Computed values

Formula; Symmetry; Method; Result
Sc3AsS2; P-3m1; r2SCAN meta-GGA; "E_above_hull 13 meV/atom; E_coh per atom 5.42 eV atom⁻¹; DOS at EF 0.45 per eV per atom; unrenormalised electronic heat capacity coefficient 6.36 mJ/(mol K²); crystal density 4.07 g/cc"
PtTa2Ti2; I4/mmm, no. 139; r2SCAN meta-GGA; "E_above_hull 65 meV/atom; E_coh per atom 6.65 eV atom⁻¹; DOS at EF 0.81 per eV per atom; unrenormalised electronic heat capacity coefficient 9.55 mJ/(mol K²); crystal density 12.99 g/cc; ΔEf with SOC -0.455 eV atom⁻¹"
Pt5LaSi3; Cmcm, no. 63; r2SCAN meta-GGA; "E_above_hull 67 meV/atom; E_coh per atom 6.12 eV atom⁻¹; DOS at EF 0.30 per eV per atom; unrenormalised electronic heat capacity coefficient 6.39 mJ/(mol K²); crystal density 12.75 g/cc; ΔEf with SOC -0.941 eV atom⁻¹"
Al4Pt3La2Si2; Cmmm, no. 65; r2SCAN meta-GGA; "E_above_hull 18 meV/atom; E_coh per atom 5.50 eV atom⁻¹; DOS at EF 0.43 per eV per atom; unrenormalised electronic heat capacity coefficient 11.2 mJ/(mol K²); crystal density 7.96 g/cc; ΔEf with SOC -1.078 eV atom⁻¹"
La2Pt9Al; Cmmm; r2SCAN meta-GGA; "E_above_hull 0.0 meV/atom; E_coh per atom 6.18 eV atom⁻¹; DOS at EF 0.48 per eV per atom; unrenormalised electronic heat capacity coefficient 13.4 mJ/(mol K²); crystal density 15.38 g/cc; ΔEf with SOC -0.935 eV atom⁻¹"
RuLa6Sb2; P-62m, no. 189; r2SCAN+rVV10; "E_above_hull 56 meV/atom; E_coh per atom 4.97 eV atom⁻¹; DOS at EF 0.78 per eV per atom; unrenormalised electronic heat capacity coefficient 16.56 mJ/(mol K²); crystal density 7.06 g/cc; ΔEf with SOC -0.790 eV atom⁻¹"
Ga7Ca11; Fm-3m, no. 225; r2SCAN meta-GGA; "E_above_hull 10 meV/atom; E_coh per atom 2.82 eV atom⁻¹; DOS at EF 0.48 per eV per atom; unrenormalised electronic heat capacity coefficient 20.3 mJ/(mol K²); crystal density 3.00 g/cc"
Mg2CuGa6; C2/m; r2SCAN meta-GGA; "E_above_hull 81 meV/atom; E_coh per atom 2.76 eV atom⁻¹; DOS at EF 0.33 per eV per atom; unrenormalised electronic heat capacity coefficient 6.93 mJ/(mol K²); crystal density 5.64 g/cc"
Hf3Fe8Al; R3m; r2SCAN meta-GGA; "E_above_hull 18 meV/atom; E_coh per atom 5.23 eV atom⁻¹; DOS at EF 0.41 per eV per atom; unrenormalised electronic heat capacity coefficient 11.6 mJ/(mol K²); crystal density 9.99 g/cc; ΔEf with SOC -0.234 eV atom⁻¹"
Pt6Pd5Ti; Immm, no. 71; r2SCAN meta-GGA; "E_above_hull 4 meV/atom; E_coh per atom 5.28 eV atom⁻¹; DOS at EF 1.18 per eV per atom; unrenormalised electronic heat capacity coefficient 33.5 mJ/(mol K²); crystal density 16.12 g/cc; ΔEf with SOC -0.338 eV atom⁻¹"
Sc8AsTe4Se3; R-3m, no. 166; r2SCAN meta-GGA; "E_above_hull 47 meV/atom; E_coh per atom 4.78 eV atom⁻¹; DOS at EF 0.48 per eV per atom; unrenormalised electronic heat capacity coefficient 18.2 mJ/(mol K²); crystal density 5.36 g/cc; ΔEf with SOC -1.543 eV atom⁻¹"
Ir3RhV2; Cmmm, no. 65; r2SCAN meta-GGA; "E_above_hull 25 meV/atom; E_coh per atom 6.54 eV atom⁻¹; DOS at EF 0.63 per eV per atom; unrenormalised electronic heat capacity coefficient 8.94 mJ/(mol K²); crystal density 15.76 g/cc; ΔEf with SOC -0.518 eV atom⁻¹"
PbAl5Ra5; P-6m2, no. 187; r2SCAN meta-GGA; "E_above_hull 0.0 meV/atom; E_coh per atom 2.86 eV atom⁻¹; DOS at EF 0.37 per eV per atom; unrenormalised electronic heat capacity coefficient 9.6 mJ/(mol K²); crystal density 6.11 g/cc; ΔEf with SOC -0.312 eV atom⁻¹"
La2Pd3Ga4Si; P-4m2; r2SCAN meta-GGA; "E_above_hull 80 meV/atom; E_coh per atom 4.41 eV atom⁻¹; DOS at EF 0.56 per eV per atom; unrenormalised electronic heat capacity coefficient 13.3 mJ/(mol K²); crystal density 7.69 g/cc"
PdPt3As; Cmcm; r2SCAN meta-GGA; "E_above_hull 41 meV/atom; E_coh per atom 4.98 eV atom⁻¹; DOS at EF 0.47 per eV per atom; unrenormalised electronic heat capacity coefficient 5.50 mJ/(mol K²); crystal density 15.75 g/cc; ΔEf with SOC -0.155 eV atom⁻¹"
InNi3As; Pbcm, no. 57; r2SCAN meta-GGA; "E_above_hull 24 meV/atom; E_coh per atom 4.06 eV atom⁻¹; DOS at EF 0.49 per eV per atom; unrenormalised electronic heat capacity coefficient 5.75 mJ/(mol K²); crystal density 8.88 g/cc"
Ga2Pd5MgCa2; P4/mbm, no. 127; r2SCAN meta-GGA; "E_above_hull 77 meV/atom; E_coh per atom 3.92 eV atom⁻¹; DOS at EF 0.37 per eV per atom; unrenormalised electronic heat capacity coefficient 8.7 mJ/(mol K²); crystal density 7.18 g/cc"
Al3CoLu2; P63/mmc, no. 194; r2SCAN meta-GGA; "E_above_hull 0.0 meV/atom; E_coh per atom 4.53 eV atom⁻¹; DOS at EF 0.42 per eV per atom; unrenormalised electronic heat capacity coefficient 6.00 mJ/(mol K²); crystal density 7.65 g/cc"
Co3AlO6; C2/m; r2SCAN+U; "E_above_hull 109 meV/atom; DOS at EF 0.13 per eV per atom; unrenormalised electronic heat capacity coefficient 3.0 mJ/(mol K²); crystal density 5.12 g/cc"
NdPr2Ce3N6; C2/m, no. 12; r2SCAN meta-GGA; "E_above_hull 0.0 meV/atom; DOS at EF 0.52 per eV per atom; unrenormalised electronic heat capacity coefficient 14.8 mJ/(mol K²); crystal density 7.67 g/cc; net magnetic moment excluding the Pr and Nd 4f moments 0.00 μB per formula unit"
V2TaB6; P6/mmm, no. 191; r2SCAN meta-GGA; "E_above_hull 37 meV/atom; E_coh per atom 6.78 eV atom⁻¹; DOS at EF 0.42 per eV per atom; unrenormalised electronic heat capacity coefficient 8.91 mJ/(mol K²); crystal density 7.75 g/cc; ΔEf with SOC -0.727 eV atom⁻¹"
PdRhAs; F-43m, no. 216; r2SCAN meta-GGA; "E_above_hull 85 meV/atom; E_coh per atom 4.55 eV atom⁻¹; DOS at EF 0.60 per eV per atom; unrenormalised electronic heat capacity coefficient 4.26 mJ/(mol K²); crystal density 9.82 g/cc"
ZnPd6As; P4/mmm, no. 123; r2SCAN meta-GGA; "E_above_hull 101 meV/atom; E_coh per atom 3.90 eV atom⁻¹; DOS at EF 0.68 per eV per atom; unrenormalised electronic heat capacity coefficient 12.80 mJ/(mol K²); crystal density 10.94 g/cc"
Ga6Cr2Ti3; Pmmn, no. 59; r2SCAN meta-GGA; "E_above_hull 32 meV/atom; E_coh per atom 3.82 eV atom⁻¹; DOS at EF 0.67 per eV per atom; unrenormalised electronic heat capacity coefficient 17.4 mJ/(mol K²); crystal density 6.53 g/cc"